formula & space group & measured & theory & result \\
\hline
2H-SiC & - & SiC (3C, F-43m): smallest direct gap = 6.0 eV (298 K) & GW (G₀W₀@PBE) & theoretical E$_{g}$^dir 4.988 eV \\
trigonal Ba$_{2}$ThP$_{2}$S & P$\bar{3}$m1 & - & r2SCAN+rVV10 & ρ 5.44 g/cm3; energy above the convex hull of competing phases 9 meV per atom; cohesive energy 5.36 eV atom⁻¹ \\